Simulation summary

* BaSr2ZrAl2O9 (P-3m1), -0.5% biaxial strain in the (0001) plane: DFT (PBEsol) volume per atom 12.1 Å^3/atom
* SrRhZnIn intermetallic (R3m, rhombohedral): DFT (r2SCAN) abs. cross section per particle volume (small sphere in water, 400–700 nm) 23 μm²/μm³, abs. cross section per particle volume (small sphere in water, 700–1350 nm) 4.8 μm²/μm³
* cesium yttrium neptunium sulfide (Cs3Y2NpS6) (C2/m, monoclinic): r2SCAN+rVV10 E_f -2.09 eV per atom
* AgPbICl2 (P2_1/m, monoclinic): r2SCAN+rVV10 E_above_hull 53 meV atom⁻¹, cohesive energy per atom 3.00 eV per atom, mass density 5.85 g/cc, formation energy with SOC -0.869 eV per atom
* Hf3Au2Ga4 intermetallic (C2/m, monoclinic): DFT (r2SCAN) Fermi-level density of states 0.40 per eV per atom
* ordered CaCuAs0.5Sb0.5 (Ama2, orthorhombic): DFT (r2SCAN) E_f -0.85 eV per atom
* palladium chromium selenide (Pd2CrSe6) (C2/m, monoclinic): r2SCAN+rVV10 orbital-resolved DOS at EF for Pd 4d (eV⁻¹ per Pd atom) 0.099, orbital-resolved DOS at EF for Cr 3d (eV⁻¹ per Cr atom) 0.20, orbital-resolved DOS at EF for Se 4p (eV⁻¹ per Se atom) 0.32
* Rh2PdZn4 (I4/mmm): DFT (r2SCAN) orbital-resolved DOS at EF for Rh 4d (eV⁻¹ per Rh atom) 0.23, orbital-resolved DOS at EF for Pd 4d (eV⁻¹ per Pd atom) 0.040, orbital-resolved DOS at EF for Zn 3d (eV⁻¹ per Zn atom) 0.007
* barium zinc oxide (BaZn2O3) (Immm, orthorhombic), substitutional thulium impurity at the barium site (Tm_{Ba}), under the most favorable growth conditions for the defect: r2SCAN with HSE06 band edges formation energy (EF = Eg/2) 1.44 eV
* yttrium cobalt chromium oxide (Y4CoCr3O12) (P-1, triclinic), T = 300 K: r2SCAN+U lattice contribution to the thermal conductivity along a within one grain of size 100 nm 5.7 W/m·K, single-grain lattice thermal conductivity κl (b axis, 100 nm grain) 5.7 W/m·K, grain-interior phonon thermal conductivity parallel to c at 100 nm grain size 6.0 W/m·K
* RbCoCrTe3 (P21/m): r2SCAN+rVV10 absolute value of the nuclear quadrupole coupling constant of cobalt 29.3 MHz, highest pure quadrupole resonance frequency of cobalt 6.16 MHz, Vzz(Cr) 0.60 ×10²¹ V/m², electric field gradient asymmetry η at the chromium nucleus 0.22, absolute value of the nuclear quadrupole coupling constant of chromium 2.17 MHz, highest pure quadrupole resonance frequency of chromium 1.10 MHz
* palladium bismuth telluride (Pd12Bi3Te) (P4/mmm, tetragonal): DFT (r2SCAN) n(Pd 4d) per atom summed over filled states 9.3, centre of gravity of the occupied Pd 4d states with respect to the Fermi energy -2.78 eV, n(Bi 6s) per atom summed over filled states 1.7, centre of gravity of the occupied Bi 6s states with respect to the Fermi energy -11.50 eV, n(Bi 6p) per atom summed over filled states 2.9, centre of gravity of the occupied Bi 6p states with respect to the Fermi energy -4.73 eV
* Na2Sn(CO3)(SO4) (P2_1/m, monoclinic): DFT (r2SCAN) E_f -1.70 eV per atom
* lead gallium plutonium oxide (PbGaPuO5) (C2/c, monoclinic): r2SCAN shifted to the HSE06 gap calculated offset of the absorption onset above the band gap 0.05 eV, direct absorption edge (α = 10 μm⁻¹) 3.14 eV, linear absorption coefficient (direct transitions, 589 nm) 0.00 per μm, limiting efficiency of a 0.5-micrometre-thick solar cell based on the direct absorption spectrum 12.7 %
* α-alumina, oxygen divacancy (Vac_{O}–Vac_{O}): hybrid DFT (HSE06) acceptor ionization energy (0/−) 7.10 eV, charge-state transition level (0/−) under the CBM 1.00 eV, charge-state transition level (−/2−) referenced to the VBM 7.50 eV, charge-state transition level (−/2−) under the CBM 0.61 eV
* YbCl2 (Pbca): MACE-MPA-0 (a learned potential that was trained on PBE), at its own relaxed structure and not DFT's E_f -2.48 eV per atom; vs lab value: formation enthalpy -191.1 kcal/mol (298 K)
* cesium palladium chloride (CsPdCl3) (Pm-3m, cubic): r2SCAN+rVV10 calculated VBM–CBM gap 0.34 eV
* MnIr2 intermetallic (Cm, monoclinic): DFT (r2SCAN) (remark: metallic, and in good metals electrons carry most of the heat) B/G 1.85, vl 5.00 km/s, S-wave velocity VS 2.80 km/s, mean sound speed 3.12 km/s, Debye temp. 385 K, κph,min 1.0 W/m·K
* ordered BaZr0.5Ti0.5N2 (P4mm, tetragonal), negative charge carriers (e⁻): r2SCAN+SOC (remark: The undoped crystal's own electrons and holes change the coefficient by 10 μV/K or more up to 10¹⁸ per cm³ at 900 K, and the second set's often at heavier doping and lower temperature too. Those values hang on the gap, and on giving electrons and holes the same relaxation time. r2SCAN usually makes a gap too narrow. HSE06 gives these bands a gap of 1.86 eV) 300 K Seebeck coefficient when doped to 1e+18 carriers per cubic centimeter -463 μV K⁻¹, 300 K Seebeck coefficient when doped to 1e+19 carriers per cubic centimeter -265 μV K⁻¹, 300 K Seebeck coefficient when doped to 1e+20 carriers per cubic centimeter -79 μV K⁻¹
* Ag5Al (C2/m): DFT (r2SCAN) E_f -0.03 eV per atom
* Ge2Si5As (P-3m1): r2SCAN+D4 bulk modulus 55 GPa
* MoVN2 (P-6): DFT (PBEsol) lowest zone-center optical phonon frequency (negative if imaginary) 220.6 cm⁻¹, e-ph resistivity at 300 K (I ∥ ab) 13.22 μΩ cm, phonon-limited resistivity along the c axis at 300 K 10.34 μΩ cm, λe-ph 0.363, mean free path le of conduction electrons at 300 K 7.689 nm
* SrFeSbO5 (C2/c, monoclinic): r2SCAN+U E_above_hull 18 meV atom⁻¹, mass density 5.22 g/cc, formation energy with SOC -2.178 eV per atom
* PtRhCu2 intermetallic (Cmmm, orthorhombic): optB88-vdW electronic DOS in a window of about ±0.2 eV centered on the Fermi energy 1.495 states/eV per atom, avg. Fermi velocity vF 2.627 10⁵ m/s
* La2Rh3CuAl4 intermetallic (P-4m2, tetragonal): DFT (r2SCAN) Drude plasma energy ħΩ_p 4.27 eV, RMS Fermi velocity 4.41 ×10⁵ m/s, ρ0 × λ 12.5 ×10⁻¹⁶ Ω m², ħω_p,min 3.06 eV, plasma frequency along the direction where it is highest 4.75 eV, resistivity scaling figure of merit ρλ for the best axis 9.82 ×10⁻¹⁶ Ω m²
* C24H22N8O8Zn (P-1, triclinic): hybrid DFT (HSE06) calculated VBM–CBM gap 3.15 eV
* barium zincate (P3_121, trigonal): HSE06, on the structure from r2SCAN0, of the electrons alone, at long wavelengths HSE06 refractive index 1.898, optical birefringence from the HSE06 hybrid functional 0.009
* ZnIn2TeSe3 (P1, triclinic), indium vacancy defect (Vac_{In}), at (0.49, 0.52, 0.0), Wyckoff 1a: hybrid DFT (HSE06) charge-state transition level (2+/+) referenced to the VBM 0.21 eV, charge-state transition level (2+/+) under the CBM 1.45 eV, charge-state transition level (+/−) referenced to the VBM 0.71 eV, charge-state transition level (+/−) under the CBM 0.95 eV, charge-state transition level (−/2−) referenced to the VBM 1.16 eV, charge-state transition level (−/2−) under the CBM 0.50 eV
* RuPt3 intermetallic (Pm-3m, cubic): rSCAN electronic DOS in a window of about ±0.2 eV centered on the Fermi energy 1.474 states/eV per atom, avg. Fermi velocity vF 3.424 10⁵ m/s
* bismuth indium sulfide (BiInS3) (P2_1/m, monoclinic), (100) facet, S termination above InS, from the bulk band edges: hybrid DFT (HSE06) conduction band minimum below the vacuum level 4.53 eV
* La2Ir2Ni intermetallic (Immm, orthorhombic), +4.5% biaxial strain parallel to (001): r2SCAN+rVV10 volume per atom 21.8 Å^3/atom
* Ti6AlBi intermetallic (Amm2, orthorhombic): DFT (r2SCAN) mean Bader charge on titanium atoms 0.48 e, mean Bader charge on aluminum atoms -1.25 e, mean Bader charge on bismuth atoms -1.65 e